DFT results

Calculations on SrLuIO6 in P-31c with r2SCAN yield an energy spacing of the two uppermost valence bands of 0.00 eV. Calculations on Na2Sc2TiS6 in C2/m with r2SCAN yield an energy spacing of the two uppermost valence bands of 0.02 eV. Calculations on RhAsSe in P213 with r2SCAN yield an energy spacing of the two uppermost valence bands of 0.13 eV. With r2SCAN, we obtain for KZnUN3 in P21/m an energy spacing of the two uppermost valence bands of 0.42 eV. With r²SCAN+rVV10, we obtain for Ca2IClF2 in P4mm an energy spacing of the two uppermost valence bands of 1.03 eV. With r²SCAN+rVV10, we obtain for SrAg2Te2 in Pnma an energy spacing of the two uppermost valence bands of 0.00 eV. Calculations on Rb2LiYCl6 in Fm-3m with r²SCAN+rVV10 yield an energy spacing of the two uppermost valence bands of 0.00 eV. With r²SCAN+rVV10, we obtain for RbPt2Te3 in R-3m an energy spacing of the two uppermost valence bands of 0.31 eV. With r2SCAN, we obtain for Ca3P2S8 in P-3m1 an energy spacing of the two uppermost valence bands of 0.33 eV. With r²SCAN+rVV10, we obtain for Ba3OS2 in C2/c an energy spacing of the two uppermost valence bands of 0.00 eV. Calculations on La3AlS6 in Cmc21 with r²SCAN+rVV10 yield an energy spacing of the two uppermost valence bands of 0.13 eV. Calculations on Rb2TlAlSb2 in Ibam with r²SCAN+rVV10 yield an energy spacing of the two uppermost valence bands of 0.31 eV. Calculations on K2SrGeCl6 in R3 with r²SCAN+rVV10 yield an energy spacing of the two uppermost valence bands of 1.28 eV. Calculations on NdTbCu2O2Se2 in P4mm with r2SCAN yield an energy spacing of the two uppermost valence bands of 0.00 eV. With r²SCAN+rVV10, we obtain for C4H11NO2 in P21/c an energy spacing of the two uppermost valence bands of 0.07 eV. Calculations on PdNb2O6 in C2/c with r2SCAN yield an energy spacing of the two uppermost valence bands of 0.00 eV. Calculations on Er3Cu3Sb4 in I-43d with r2SCAN yield an energy spacing of the two uppermost valence bands of 0.00 eV. Calculations on C4H11NO2S in Pmn21 with r²SCAN+rVV10 yield an energy spacing of the two uppermost valence bands of 0.18 eV. With r²SCAN+rVV10, we obtain for Cs4OI2 in I4/mmm an energy spacing of the two uppermost valence bands of 0.00 eV. Calculations on La2MgPtO6 in R-3 with r2SCAN yield an energy spacing of the two uppermost valence bands of 0.19 eV. Calculations on K3Y2BiS6 in C2/m with r²SCAN+rVV10 yield an energy spacing of the two uppermost valence bands of 0.28 eV. With r²SCAN+rVV10, we obtain for C5H6Cl2HgI2N2 in P-1 an energy spacing of the two uppermost valence bands of 0.03 eV. Calculations on C17H11N3O3 in P21 with r²SCAN+rVV10 yield an energy spacing of the two uppermost valence bands of 0.00 eV. With r2SCAN, we obtain for La4O4Se2S in Amm2 an energy spacing of the two uppermost valence bands of 0.04 eV.